r2SCAN+U predicts that BiMnO(PO4) (P-1) has an isochoric heat capacity (50 K) of 29.6 J/(mol K), an isochoric heat capacity (100 K) of 68.0 J/(mol K), an isochoric heat capacity (200 K) of 116.0 J/(mol K), an isochoric heat capacity (298 K) of 143.2 J/(mol K), an isochoric heat capacity (600 K) of 178.4 J/(mol K) and an isochoric heat capacity (1000 K) of 191.2 J/(mol K).
r2SCAN predicts that CaLa5Zn4 (P4/mmm) has an energy above hull of 18 meV/atom, a cohesive energy of 3.02 eV/atom, a states at Fermi level of 0.89 per eV per atom, an unenhanced Sommerfeld coefficient of 20.9 mJ/(mol K²) and a density of 5.63 g/cm³.